Calculated properties

We ran r2SCAN on SrGeF₆ (R3̄) and found that its isochoric specific heat capacity (298 K) is 0.595 J g⁻¹ K⁻¹.